First-principles data

When CuSrSbF (space group P4/nmm) is calculated with PBEsol, the total spin moment is 0.00 μB/formula unit.

When Cu3Ti-type SnCu3 is calculated with r2SCAN, the magnetic moment is 0.00 μB/formula unit.

When V2AgS4 (space group P3m1) is calculated with r²SCAN+rVV10, the magnetic moment is 0.00 μB per formula unit.

When Ir2RuVO8 (space group Immm) is calculated with LDA+U (remark: another spin order may be lower), the magnetic moment per formula unit is 1.23 μB.

When CrKCs2Cl6 (space group Fm-3m) is calculated with r²SCAN+U (remark: the magnetic order is undecided), the magnetic moment is 0.00 μB per formula unit.

We ran r2SCAN on Fe4O3H3Br5 (space group P1) (remark: the magnetic order is undecided) and found that its magnetic moment is 8.00 μB per formula unit.

We ran r²SCAN+U on CoMn2F6 (space group P-31m) and found that its total spin moment per formula unit is 7.00 μB.

We ran r2SCAN on SnMn2Ge (space group P21/m) (remark: the magnetic order is undecided) and found that its net magnetic moment is 6.3 μB/formula unit.

When Al2CO (aluminum monoxycarbide) (space group I-42d) is calculated with r2SCAN, the magnetic moment per formula unit is 0.00 μB.

We ran PBE on Al6Fe4Mn2Zr (space group Immm) and found that its magnetic moment is 10.8 μB/formula unit.

We ran r2SCAN on NbTiO4 (space group I-4m2) and found that its magnetic moment per formula unit is 0.76 μB.

We ran HSE06 on CuMgO2 (space group Pmn21) (remark: another spin order may be lower) and found that its magnetic moment per formula unit is 1.0 μB.

When Al5Cu2CoRu (space group Imm2) is calculated with PBEsol (remark: another spin order may be lower), the magnetic moment is 1.08 μB per formula unit.

We ran r²SCAN+U on Cr5O12 (space group Pbcn) and found that its total spin moment is 0.00 μB per formula unit.

When CuAg2IrCo8 (space group Pm) is calculated with r2SCAN (remark: another spin order may be lower), the net magnetic moment is 15.27 μB/formula unit.

When CuBiGdO4 (space group I4mm) is calculated with r²SCAN+rVV10, the magnetic moment is 0.00 μB per formula unit.

When V4Mg2H13 (space group P2/m) is calculated with PBE, the total magnetic moment is 0.00 μB per formula unit.

When NiPt2Mn3Fe2 (space group Pmm2) is calculated with LDA (remark: another spin order may be lower), the net magnetic moment is 16.48 μB per formula unit.

We ran r2SCAN on RhCo (space group P-6m2) and found that its net moment per formula unit is 2.76 μB.

When Sb3AsN26 (space group P-1) is calculated with r²SCAN+rVV10, the total spin moment is 0.00 μB/formula unit.

When spinel Ni2MgO4 is calculated with HSEsol, the magnetic moment is 2.00 μB per formula unit.

When Os2RuHf3 (space group Cmcm) is calculated with r2SCAN, the total magnetic moment is 0.00 μB per formula unit.

We ran r²SCAN+rVV10 on MnCoNiMg (space group F-43m) and found that its total magnetic moment per formula unit is 4.64 μB.

When BeCaO2 (space group I-42d) is calculated with HSE06, the magnetic moment is 0.00 μB/formula unit.

When Ga3Hf5 (space group P63/mcm) is calculated with r2SCAN, the magnetic moment is 0.79 μB/formula unit.

When Ba5Sr (space group Cm) is calculated with r2SCAN, the total spin moment is 0.14 μB/formula unit.

When Ga6AuAg2Li3O12 (space group P-31m) is calculated with r2SCAN, the net magnetic moment is 0.00 μB per formula unit.

When Co5Pd (space group P-6m2) is calculated with PBE (remark: another spin order may be lower), the total magnetic moment is 8.72 μB/formula unit.

We ran r2SCAN on AlYF6 (space group Fm-3m) and found that its magnetic moment is 0.00 μB per formula unit.

We ran HSE06 on Ca9Y2O12 (space group P-3m1) and found that its net moment is 0.00 μB/formula unit.

We ran HSE06 on Pb2SrF6 (space group Immm) and found that its magnetic moment is 0.00 μB/formula unit.

We ran LDA on ScGd3O (space group Pm-3m) (remark: not the ground state) and found that its total spin moment per formula unit is 21.35 μB.